| Formula | Symmetry | Functional | RPA-induced shrinkage [%] |
|---|---|---|---|
| Tl2SnCl6 | Fm-3m | derived from r2SCAN and from the RPA on the volume (on r2SCAN's orbitals) | 3.6 |